KMoAsO$_6$ [P312, no. 149] was studied in r2SCAN with independent particles and HSE06's gap, where absorption reaches 1 per μm (remark: 0.50 eV above the gap), where its photon energy at which the absorption coefficient reaches 1 μm⁻¹ equals 3.38 eV.